First-principles data

HfO2: polar orthorhombic HfO2 with 1 O and 2 Ti added, and 2 Hf removed, in charge state −2, structure 900ba2 | PBEsol | E − E_start -0.36 eV
Ru: the Ru(0001) surface with 2 Cl and 1 Cu added, and 1 Ru removed, structure 28303e | PBEsol | E − E_start -0.32 eV